DFT results

* MgZrNi2Bi2 (I-42d, No. 122): r2SCAN shifted to the HSE06 gap refractive index at long wavelengths 4.94, electronic permittivity 24.4, refractive index at 589 nm 4.53, birefringence at long wavelengths 0.015, birefringence at 589 nm 0.467, onset of direct absorption at 1 per μm 0.61 eV
* Tl2NbO3F (I4mm, No. 107), -1.5% [100] uniaxial strain, lateral dimensions fixed: r2SCAN (remark: doubtful) shortest distance from Nb to its first shell of neighbours 1.822 Å
* double perovskite Sr2InOsO6: r2SCAN gap slope with pressure 6.7 meV/GPa, calculated gap slope with log volume -1.09 eV, log moment slope with log volume 0.08, hydrostatic bulk modulus 163 GPa
* IrS2 (Pnma): r2SCAN calculated least direct gap 0.74 eV [experimental value: optical gap 0.9 eV (300 K, direct)]
* Cs2PdF6 (P-3m1), at 20 GPa: LDA calculated smallest direct gap 2.301 eV
* Be4OsGe (F-43m, No. 216), using the Be4FeGe cell parameters: MACE-MPA-0 (machine-learned potential) shear modulus (Hill average) 149.7 GPa, Young's modulus (Hill average) 393.4 GPa, elastic constant C11 582.7 GPa, elastic constant C12 237.7 GPa, elastic constant C44 136.2 GPa, Poisson's ratio (Hill average) 0.314
* Ca2RhPt3 (R-3m, No. 166): HSE06 volume 18 Å³/atom
* InxAl1−xP (x = 0.8125)/CdxMg1−xSe (x = 0.4375), pseudomorphic on ZnSe0.375Te0.625(110): HSE06 + SOC hole barrier from the first layer into the second 0.840 eV, calculated first layer's gap 1.502 eV, calculated second layer's gap 2.468 eV
* Rb2PbTh2Te6 (C2/m, No. 12): r2SCAN+rVV10 field gradient Vzz (Rb) -2.40 ×10²¹ V/m², field gradient's asymmetry (Rb) 0.36, quadrupole coupling size (Rb) 7.75 MHz, highest NQR line (Rb) 3.96 MHz, field gradient Vzz (Pb) -4.81 ×10²¹ V/m², field gradient's asymmetry (Pb) 0.36
* NiPtO3 (R-3, No. 148): r2SCAN+U electron effective mass 3.00 m_e
* Zn2GeSiN4 (P2_1, No. 4): r2SCAN mean Bader charge (Zn) 1.14 e, mean Bader charge (Ge) 2.11 e, mean Bader charge (Si) 3.17 e, mean Bader charge (N) -1.89 e
* V3Rh5 (Cmmm): r2SCAN resistivity times mean free path along worst axis 16.8 ×10⁻¹⁶ Ω m²
* Pr3ErO6 (Ia-3, No. 206): r2SCAN density 6.75 g/cm³, energy above competing phases 27 meV/atom
* CoTc2O8 (P-3m1, No. 164): r2SCAN+U+rVV10 calculated band gap 2.5 eV
* LiAlS2 (Pna21): r2SCAN mean Bader charge (Li) 0.89 e, mean Bader charge (Al) 2.36 e, mean Bader charge (S) -1.62 e
* BaSr2HfSn2O9 (P3m1): HSE06 calculated smallest direct gap 4.937 eV
* orthorhombic BaBr2(001) deposited on tetragonal SnO2(101), lattice match 3: r2SCAN+rVV10 work of separation 0.744 J/m², shortest distance across 2.66 Å, interface dipole -0.801 eV
* YAgO2 (P63/mmc): r2SCAN formation energy -2.5 eV/atom
* CuAu-ordered Ga0.5Al0.5N: r2SCAN electrons per atom (filled shells, N 2p) 4.4, band centre from the valence band top (filled shells, N 2p) -2.49 eV
* RbNaSnO3 (C2/c, No. 15): r2SCAN mean Bader charge (Rb) 0.83 e, mean Bader charge (Na) 0.88 e, mean Bader charge (Sn) 2.38 e, mean Bader charge (O) -1.36 e
* HfTa3SiC2 (Cmcm, No. 63), using the HfZr3SiC2 cell parameters: HSE06 density of states within about 0.4 eV of the Fermi level 0.363 states/eV per atom
* stannite CuZn2GaSe4 (I-42m, No. 121), interstitial H, growth conditions giving the lowest defect formation energy: r2SCAN with HSE06 band edges formation energy with Fermi level at valence band top (charge +1) 0.95 eV, formation energy with Fermi level at valence band top (charge 0) 2.34 eV, formation energy with Fermi level at valence band top (charge -1) 3.42 eV
* RbSO4F (P-1, No. 2), O-site Cl (site 4 of 4), 1-in-16 replacement: r2SCAN lattice constant a 5.667 Å, lattice constant b 5.711 Å, lattice constant c 7.475 Å, mean distance from the doped site to its nearest neighbour 2.142 Å, change in volume per atom 5.344 %
* Ba2Ag2AsP (P-6m2, No. 187): r2SCAN+rVV10 calculated least direct gap 0.58 eV